According to r²SCAN, a (010) slab of CaFeOSe [Cmc2₁, No. 36] (terminated by Ca over Se) has a magnetization integrated within the sphere around each topmost Fe atom of 3.05 μB.

According to r²SCAN, YScMgAl [F4̄3m, No. 216] has a visible transmittance T_vis at a film thickness of 10 nm of 22 % and an average interband ε₂ between 800 and 2500 nm of 25.

According to r2SCAN+rVV10, C11H10ClNO3 [P21] has an effective mass of electrons at an angle of 7° to the crystallographic c axis of 6.7 mₑ, an effective mass of electrons along the crystallographic b axis of 7.3 mₑ and a mn* at 7° to the bc-plane normal of 19 mₑ.

According to r2SCAN+rVV10, Pb2HgO2Br2 [C2/m] has a nearest-neighbour Hg–O distance of 2.05 Å, a nearest-neighbour Pb–O distance of 2.36 Å and a nearest-neighbour Hg–Br distance of 3.14 Å.

At the r²SCAN level, Na₂RuTeO₆ [R3, No. 146] shows a magnetization M of 0.20 μB/atom.

At the r2SCAN+U level, Na₂MgMnO₄ [P2/m, No. 10] shows a Néel temperature of 22 K, a mean-field ordering temperature of 73 K, a θCW of 60 K, a width of the magnon spectrum of 27 meV, a maximum spin wave speed c_max of 1.4 km/s and a lowest spin-wave speed c_min of 0.30 km/s.

According to r2SCAN+rVV10, GaAlS₃ [P2₁/m, No. 11] has an E_above_hull of 107 meV/atom, a cohesive energy of the solid of 4.13 eV atom⁻¹ and a mass per unit volume of 3.07 g/cm^3.

At the HSE level, Na₄Cd₃PuO₈ [R3̄m, No. 166] shows a theoretical band gap of 2.02 eV.

According to r²SCAN, Sc₆TeSe₃S₂ [C2/m, No. 12] has a worst-axis ρ0λ of 33.2 ×10⁻¹⁶ Ω m².

At the r²SCAN level, BaCuF₆ [R3̄m, No. 166] shows a ħω_p of 1.33 eV, an rms electron group velocity at EF of 1.28 ×10⁵ m/s, a product of resistivity and mean free path of 37.7 ×10⁻¹⁶ Ω m², an ωp,min of 1.17 eV, a largest principal value of ωp of 1.60 eV and a ρλ product along the best axis of 25.9 ×10⁻¹⁶ Ω m².

According to HSEsol, YIrZn [Cmcm, No. 63] has a theoretical band gap of 0.00 eV.

At the HSE level, Ag₂CdSiSe₂Te₂ [C2, No. 5] shows a volume per atom of 28.6 Å³ per atom.

At the r²SCAN level, BaAu2Ga6 [P4/mmm] shows a DOS at the Fermi level of 0.30 per eV per atom.

According to r²SCAN, Y₄Pt₃Zn [Imm2, No. 44] has an electronic density of states N(EF) with SO coupling of 0.67 per eV per atom and a cohesive energy Ec including the spin-orbit interaction of 5.22 eV atom⁻¹.

According to r2SCAN+U, V₇(PO₄)₆ [P1̄, No. 2] has an average Bader volume of V of 9.5 Å^3, an average Bader volume of P of 2.7 Å^3 and an average Bader volume of O of 13.7 Å^3.

At the r2SCAN+SOC level, palladium(IV) fluoride [Fdd2, No. 43] (remark: The undoped crystal's own electrons and holes change the coefficient by 10 μV/K or more up to 10¹⁹ per cm³ at 900 K, and the second set's often at heavier doping and lower temperature too. Those values hang on the gap, and on giving electrons and holes the same relaxation time. r2SCAN usually makes a gap too narrow. HSE06 gives these bands a gap of 2.97 eV; The holes are so heavy that they may hop rather than move in bands, which the calculation assumes) shows an intrinsic a-axis conductivity per unit relaxation time (σa/τ) at T = 600 K of 4.9e-05 ×10¹⁸ per Ω m s, an intrinsic a-axis conductivity per unit relaxation time (σa/τ) at T = 900 K of 0.0048 ×10¹⁸ per Ω m s, a σb/τ (undoped, 600 K) of 7.2e-05 ×10¹⁸ per Ω m s, a σb/τ (undoped, 900 K) of 0.0068 ×10¹⁸ per Ω m s, an undoped electrical conductivity over relaxation time along the c axis at 600 K of 4.3e-05 ×10¹⁸ per Ω m s and an undoped electrical conductivity over relaxation time along the c axis at 900 K of 0.0036 ×10¹⁸ per Ω m s.